Crystal; Space group; Theory; Result
AlAgCu2Sc4; R-3m, rhombohedral; r2SCAN; "average net Bader charge per Sc atom 1.47 e; average net Bader charge per Cu atom -1.43 e; average net Bader charge per Ag atom -1.73 e; average net Bader charge per Al atom -1.29 e"
CuLuO3; Pnma, orthorhombic; r2SCAN; "average net Bader charge per Lu atom 2.23 e; average net Bader charge per Cu atom 1.30 e; average net Bader charge per O atom -1.18 e"